DFT results

Au2 Pd5 V1 (space group I4/mmm) / PET-OMat-S (machine-learned potential) / cell volume (Z = 2): 250.4 Å³
Al2 As1 Ga3 Sb4 (space group Imm2) / PET-OMat-S (machine-learned potential) / cell volume: 575.1 Å³ / number of formula units Z: 2
VHfTaO6 (space group P42nm) / r²SCAN / cell volume: 207.9 Å³ / number of atoms in the cell: 18 / volume per atom: 11.55 Å³
L12 ScPt3 (space group Pm-3m) / PBE / cell volume: 64.24 Å³ / number of atoms in the cell: 4
lead hafnate (space group P4mm) / SevenNet-l3i5+D3(BJ) (machine-learned potential) / cell volume: 71.31 Å³ / number of atoms in the cell: 5
Cs2 Ge3 O9 Sn1 (space group P6_3/m) / r²SCAN / cell volume: 487.2 Å³ / number of formula units Z: 2
Fe1 Ir1 P1 (space group Amm2) / MACE-MPA-0 (machine-learned potential) / cell volume (18 atoms): 230.4 Å³
Fr2 Li1 Na1 Te2 (space group P-4m2) / HSE06 / cell volume: 236.5 Å³ / number of formula units Z: 1
Nb1 O8 Ti2 Zr1 (space group Pmm2) / MACE-MPA-0 (machine-learned potential) / cell volume (12 atoms): 130.6 Å³ / volume per atom: 10.88 Å³
rhombohedral sodium azide / HSE06 / cell volume (hexagonal axes): 178.6 Å³ / number of formula units Z: 3 / volume per atom: 14.88 Å³
Hg1 In1 Sb2 (space group R-3m) / r2SCAN+rVV10 / cell volume (hexagonal axes, Z = 3): 323.4 Å³
LiZnC12 (space group P6/mmm) / PBEsol (remark: doubtful: it relaxed to a cell whose proportions differ from the given one's by over 8%) / cell volume: 162.2 Å³ / number of atoms in the cell: 14
Fe3 In1 O6 (space group Pc) / HSE06 / cell volume (20 atoms): 213.6 Å³
Fe1 O2 Tl1 (space group Ima2) / r2SCAN+U / cell volume: 259.7 Å³ / number of formula units Z: 4
Ga2 In2 S1 Se3 (space group Fmm2) / r²SCAN / cell volume: 815.4 Å³ / number of formula units Z: 4 / volume per atom: 25.48 Å³
I1 Na1 O5 Rb2 (space group I4mm) / PBE / cell volume: 339.1 Å³ / number of atoms in the cell: 18 / volume per atom: 18.84 Å³
Ni4 Ta1 (space group I4/m) / r²SCAN / cell volume (Z = 2): 117.2 Å³ / volume per atom: 11.72 Å³
Bi2 Fe1 Ni1 O6 (space group R3) / PBEsol / cell volume (hexagonal axes, Z = 3): 339.4 Å³ / volume per atom: 11.31 Å³
Cd4 Po2 S1 Se1 (space group I-4) / PET-MAD-S 1.6 (machine-learned potential) / cell volume: 513.9 Å³ / number of formula units Z: 2
Sn1 Ti2 Zn1 (space group P4/mmm) / r²SCAN / cell volume (Z = 1): 68.18 Å³
aluminum monosulfide (space group I4/mmm) / HSE06 / cell volume (8 atoms): 137.8 Å³ / volume per atom: 17.22 Å³
strontium diazenide (space group C2/c) / r²SCAN / cell volume (12 atoms): 184.8 Å³
LaAuAl3 (space group I4mm) / PBEsol / cell volume: 204.4 Å³ / number of atoms in the cell: 10
TaNb2Bi3 (space group Cm) / PBE / cell volume (24 atoms): 558.7 Å³ / volume per atom: 23.28 Å³